Simulation summary

* KDyS2 in R-3m: r²SCAN+rVV10 conventional cell volume (hexagonal axes, Z = 3) 304.3 Å³
* Sr2PdGa3 in P-6m2: DFT-PBEsol cell volume (6 atoms) 146.3 Å³, volume per atom 24.38 Å³
* KZn2AlO4 in I-42m: LC-ωPBE cell volume (16 atoms) 197.8 Å³, volume per atom 12.36 Å³
* HgZnSeTe in P3m1: DFT-r2SCAN conventional cell volume 116.0 Å³, number of formula units Z 1, volume per atom 29.01 Å³
* rock-salt LaN: DFT-PBE volume of the conventional unit cell (Z = 4) 149.7 Å³
* Tl3NbSe4 in I-43m: DFT-PBE unit cell volume 519.8 Å³, number of atoms in the cell 16
* Be8Hf3Zr in Fmmm: DFT-PBEsol unit cell volume 621.7 Å³, number of formula units Z 4, volume per atom 12.95 Å³
* Mg2CdZn3O6 in P3m1: PET-OMat-S (machine-learned potential) unit cell volume 126.8 Å³, number of atoms in the cell 12, volume per atom 10.57 Å³
* YAl26B54 in P6/mmm: DFT-r2SCAN conventional cell volume (81 atoms) 698.2 Å³, volume per atom 8.620 Å³
* Hf2S3Se in P3m1: PBE+D3(BJ) (remark: doubtful) unit cell volume 133.8 Å³, number of atoms in the cell 6
* CdHg4S3Te2 in R3m: N12 volume of the conventional unit cell (hexagonal axes) 879.8 Å³, number of formula units Z 3
* PbZrSe3 in Pm-3m: DFT-r2SCAN unit cell volume (Z = 1) 141.9 Å³
* KYCuO3 in Imm2: DFT-r2SCAN conventional cell volume (Z = 2) 160.2 Å³
* Sr2SiS4 in P2_1/m: r²SCANh unit-cell volume (14 atoms) 344.0 Å³
* CaPb2TeO6 in P2_1/c: DFT-r2SCAN unit-cell volume (20 atoms) 290.8 Å³
* Pd2Si in P-62m: PBE+D3 volume of the conventional unit cell 125.0 Å³, number of formula units Z 3, volume per atom 13.89 Å³